{"formula": "NpSiH", "sg": "Cmcm, #63", "case": "237Np Mössbauer spectrum", "xc": "DFT (r2SCAN)", "isomer shift (IS) at the Np site relative to NpAl2 [mm/s]": 14}
{"formula": "KRhNpSe3", "sg": "P21/m, #11", "case": "237Np Mössbauer spectrum", "xc": "r2SCAN+rVV10", "isomer shift (IS) at the Np site relative to NpAl2 [mm/s]": 12}
{"formula": "Pa3NpN7", "sg": "Cmcm", "case": "237Np Mössbauer spectrum", "xc": "DFT (r2SCAN)", "isomer shift (IS) at the Np site relative to NpAl2 [mm/s]": -50}
{"formula": "Rb3Ce3NpS8", "sg": "R-3m, #166", "case": "237Np Mössbauer spectrum", "xc": "r2SCAN+rVV10", "isomer shift (IS) at the Np site relative to NpAl2 [mm/s]": 0.00}
{"formula": "Li2CaNpF8", "sg": "C2, #5", "case": "237Np Mössbauer spectrum", "xc": "DFT (r2SCAN)", "isomer shift (IS) at the Np site relative to NpAl2 [mm/s]": -6}